Calculated properties

r2SCAN+U gives monoclinic Pu₂TlCl₆ (space group C2/m, #12) a Tl 6s orbital occupancy per atom of 2.0, an occupied Tl 6s band center relative to the valence band maximum of -6.16 eV, a Tl 6p orbital occupancy per atom of 0.5, a Pu 6d orbital occupancy per atom of 1.1, an occupied Pu 6d band center relative to the valence band maximum of -5.49 eV and a Pu 5f orbital occupancy per atom of 5.6.

r2SCAN predicts that Hf6ZrNb (space group Amm2) has a Hf 5d orbital occupancy per atom of 3.0, a DOS-weighted average of E − EF over occupied Hf 5d states of -1.55 eV, a Zr 4d orbital occupancy per atom of 3.1, a DOS-weighted average of E − EF over occupied Zr 4d states of -1.48 eV, a Nb 4d orbital occupancy per atom of 4.5 and a DOS-weighted average of E − EF over occupied Nb 4d states of -1.48 eV.

r2SCAN predicts that Zr4ZnC2S (space group P-6m2) has a Zr 4d orbital occupancy per atom of 3.0, a DOS-weighted average of E − EF over occupied Zr 4d states of -2.75 eV, a Zn 3d orbital occupancy per atom of 9.9, a DOS-weighted average of E − EF over occupied Zn 3d states of -6.72 eV, a C 2p orbital occupancy per atom of 3.3 and a DOS-weighted average of E − EF over occupied C 2p states of -3.21 eV.

r2SCAN predicts that trigonal CsK₂YbP₂O₈ (space group P-3m1, #164) has a Cs 5p orbital occupancy per atom of 5.9, an occupied Cs 5p band center relative to the valence band maximum of -6.40 eV, a K 3p orbital occupancy per atom of 6.0, an occupied K 3p band center relative to the valence band maximum of -11.93 eV, an Yb 5d orbital occupancy per atom of 1.3 and an occupied Yb 5d band center relative to the valence band maximum of -3.89 eV.

r2SCAN+rVV10 gives monoclinic C₁₈H₂₀N₂O₆S₂ (space group C2, #5) a C 2p orbital occupancy per atom of 2.6, an occupied C 2p band center relative to the valence band maximum of -5.60 eV, a H 1s orbital occupancy per atom of 0.6, an occupied H 1s band center relative to the valence band maximum of -5.82 eV, an O 2p orbital occupancy per atom of 4.7 and an occupied O 2p band center relative to the valence band maximum of -4.05 eV.

r2SCAN gives Ba2AgZn3Ge4 (space group P-4m2) a Ba 5p orbital occupancy per atom of 6.0, a DOS-weighted average of E − EF over occupied Ba 5p states of -13.36 eV, an Ag 4d orbital occupancy per atom of 9.8, a DOS-weighted average of E − EF over occupied Ag 4d states of -4.93 eV, a Zn 3d orbital occupancy per atom of 10 and a DOS-weighted average of E − EF over occupied Zn 3d states of -7.40 eV.

r2SCAN gives monoclinic ordered Zr₂In₀.₅Al₀.₅ (space group C2/m, #12) an Al 3p orbital occupancy per atom of 2.3 and a DOS-weighted average of E − EF over occupied Al 3p states of -2.17 eV.

r2SCAN+U predicts that monoclinic TaEu₂CeO₆ (space group P2₁/c, #14) has a Ce 5d orbital occupancy per atom of 1.2, an occupied Ce 5d band center relative to the valence band maximum of -5.90 eV, a Ce 4f orbital occupancy per atom of 1.2, an occupied Ce 4f band center relative to the valence band maximum of -1.11 eV, a Eu 5d orbital occupancy per atom of 0.8 and an occupied Eu 5d band center relative to the valence band maximum of -5.64 eV.

r2SCAN predicts that tetragonal Zn₂Cu₄TiSc (space group P4/mmm, #123) has a Zn 3d orbital occupancy per atom of 10 and a DOS-weighted average of E − EF over occupied Zn 3d states of -7.25 eV.

r2SCAN gives orthorhombic CoMnB₃ (space group Cmcm, #63) a Mn 3d orbital occupancy per atom of 5.7, a DOS-weighted average of E − EF over occupied Mn 3d states of -3.19 eV, a Co 3d orbital occupancy per atom of 7.8, a DOS-weighted average of E − EF over occupied Co 3d states of -2.36 eV, a B 2p orbital occupancy per atom of 2.7 and a DOS-weighted average of E − EF over occupied B 2p states of -5.99 eV.

r2SCAN predicts that hexagonal Ag₂Mg₃La (space group P6/mmm, #191) has a La 5d orbital occupancy per atom of 2.6, a DOS-weighted average of E − EF over occupied La 5d states of -1.50 eV, a La 4f orbital occupancy per atom of 0.1, a DOS-weighted average of E − EF over occupied La 4f states of -1.19 eV, an Ag 4d orbital occupancy per atom of 9.8 and a DOS-weighted average of E − EF over occupied Ag 4d states of -5.27 eV.